Computed values

r²SCAN with HSE06 band edges predicts that a hafnium-site vacancy in tetragonal Hf$_2$Pt$_4$Sb$_4$Zr in No. 121 (at the chemical potential limit most favorable to the defect) has a formation energy in the 0 charge state with the Fermi level at the valence band maximum of 3.37 eV, a formation energy in the -1 charge state with the Fermi level at the valence band maximum of 3.56 eV, a formation energy in the -2 charge state with the Fermi level at the valence band maximum of 3.92 eV, a formation energy in the -3 charge state with the Fermi level at the valence band maximum of 4.45 eV and a formation energy in the -4 charge state with the Fermi level at the valence band maximum of 5.16 eV.

r²SCAN with HSE06 band edges gives C on As's site in BaZnAsF in P4/nmm (in the growth that favours it most) (remark: further charges may be stable) a formation energy in the 0 charge state with the Fermi level at the valence band maximum of 2.99 eV and a formation energy in the -1 charge state with the Fermi level at the valence band maximum of 3.46 eV.

r²SCAN with HSE06 band edges predicts that Rh vacancy in RhGeTe in Pbca (in the growth that favours it most) has a formation energy in the +1 charge state with the Fermi level at the valence band maximum of 1.68 eV, a formation energy in the 0 charge state with the Fermi level at the valence band maximum of 2.05 eV and a formation energy in the -1 charge state with the Fermi level at the valence band maximum of 2.81 eV.

r²SCAN with HSE06 band edges gives O vacancy in SrV2O6 in C2/m (site 4i at 0.02 0 0.68, in the growth that favours it most) (remark: further charges may be stable; The perfect crystal gains by a distortion that a defect or a carrier set off in another calculation, so it is probably unstable at 0 K, and these numbers are for the undistorted form) a formation energy in the +2 charge state with the Fermi level at the valence band maximum of -3.79 eV and a formation energy in the +1 charge state with the Fermi level at the valence band maximum of -1.62 eV.

r²SCAN with HSE06 band edges gives C on O's site in AlGeO3 in P-31m (in the growth that favours it most) a formation energy in the -2 charge state with the Fermi level at the valence band maximum of 12.70 eV.

r²SCAN with HSE06 band edges gives C on O's site in YOF in P21/c (in the growth that favours it most) (remark: further charges may be stable) a formation energy in the +4 charge state with the Fermi level at the valence band maximum of -6.54 eV, a formation energy in the +3 charge state with the Fermi level at the valence band maximum of -3.91 eV, a formation energy in the +2 charge state with the Fermi level at the valence band maximum of -1.83 eV, a formation energy in the +1 charge state with the Fermi level at the valence band maximum of 0.95 eV, a formation energy in the 0 charge state with the Fermi level at the valence band maximum of 4.01 eV and a formation energy in the -1 charge state with the Fermi level at the valence band maximum of 7.61 eV.

r²SCAN with HSE06 band edges gives interstitial H in GeSiO4 in P3121 (in the growth that favours it most) a formation energy in the +1 charge state with the Fermi level at the valence band maximum of -2.24 eV, a formation energy in the 0 charge state with the Fermi level at the valence band maximum of 3.29 eV and a formation energy in the -1 charge state with the Fermi level at the valence band maximum of 7.02 eV.

r²SCAN with HSE06 band edges predicts that chromium incorporated on the gallium sublattice in tetragonal Ag$_2$AlGaS$_4$ in No. 82 (at the chemical potential limit most favorable to the defect) has a formation energy in the +2 charge state with the Fermi level at the valence band maximum of 0.86 eV, a formation energy in the +1 charge state with the Fermi level at the valence band maximum of 0.32 eV, a formation energy in the 0 charge state with the Fermi level at the valence band maximum of 1.22 eV, a formation energy in the -1 charge state with the Fermi level at the valence band maximum of 3.13 eV and a formation energy in the -2 charge state with the Fermi level at the valence band maximum of 6.28 eV.

r²SCAN with HSE06 band edges gives the oxygen self-interstitial in orthorhombic NaGaO$_2$ (sodium gallate) in No. 33 (at the chemical potential limit most favorable to the defect) a formation energy in the +1 charge state with the Fermi level at the valence band maximum of 1.50 eV, a formation energy in the 0 charge state with the Fermi level at the valence band maximum of 2.52 eV, a formation energy in the -1 charge state with the Fermi level at the valence band maximum of 5.84 eV and a formation energy in the -2 charge state with the Fermi level at the valence band maximum of 9.42 eV.

r²SCAN with HSE06 band edges gives a selenium-site vacancy in cubic BiRhSe in No. 198 (at the chemical potential limit most favorable to the defect) (remark: further charges may be stable) a formation energy in the +2 charge state with the Fermi level at the valence band maximum of 1.50 eV, a formation energy in the +1 charge state with the Fermi level at the valence band maximum of 1.73 eV and a formation energy in the 0 charge state with the Fermi level at the valence band maximum of 1.96 eV.

r²SCAN with HSE06 band edges predicts that interstitial O in akimotoite (MgSiO3) in R-3 (in the growth that favours it most) (remark: further charges may be stable) has a formation energy in the +1 charge state with the Fermi level at the valence band maximum of 2.71 eV, a formation energy in the 0 charge state with the Fermi level at the valence band maximum of 4.23 eV, a formation energy in the -1 charge state with the Fermi level at the valence band maximum of 9.38 eV and a formation energy in the -2 charge state with the Fermi level at the valence band maximum of 13.91 eV.

r²SCAN with HSE06 band edges gives a calcium-site vacancy in monoclinic Al$_2$Ca$_3$P$_4$ in No. 15 (8f site at (0.12, 0.37, 0.97), most favorable growth conditions for the defect) a formation energy in the -1 charge state with the Fermi level at the valence band maximum of 2.77 eV and a formation energy in the -2 charge state with the Fermi level at the valence band maximum of 2.93 eV.